Computed values

At the GFN1-xTB (tight binding) level, Nb7Mo intermetallic (space group P4/mmm) (under biaxial strain of +1.5% in the (110) plane, other dimensions fixed) shows a ΔE vs. the undeformed cell of 6.560 meV/atom and an average in-plane normal stress (+ tensile, − compressive) of 3.282 GPa.